compound	space group	method	result
NaCl-type HfC	-	r²SCAN	cell volume (8 atoms) 99.96 Å³
Mn₃YBa₂O₇	Pmmm, No. 47	r²SCAN	cell volume 177.3 Å³; number of formula units Z 1
AlPt₂Ti₃	P4/mmm, No. 123	PET-OMat-S (machine-learned potential)	cell volume 94.57 Å³; number of atoms in the cell 6
Re2WNi12	I4/m	r²SCAN	cell volume (30 atoms) 336.7 Å³